Simulation summary

We ran r2SCAN meta-GGA on CrRuP [Pnma] (+1.6% biaxial strain in the (001) plane) and found that its net spin moment is 0.00 μB/atom.
We ran r2SCAN meta-GGA on C1 Co1 Fe2 Sn1 [Cmmm] and found that its second-order elastic constant C44 is 85.4 GPa, its second-order elastic constant C55 is 64.6 GPa and its second-order elastic constant C66 is 103 GPa.
When Ir1 Mo2 Rh1 [Pmm2] is calculated with r2SCAN meta-GGA, the mean ε2 over 800–2500 nm (interband only, no Drude term) is 30.
We ran HSE06 hybrid DFT on Np1 O6 Pt1 Sr2 [C2/m] and found that its calculated E_gap is 2.19 eV.